Calculations on Hf2TiSb (I-42m) with r2SCAN yield a total spin moment of 0.00 μB per formula unit.
Calculations on SbF3 (R-3) with r²SCAN+rVV10 yield a total spin moment of 0.00 μB per formula unit.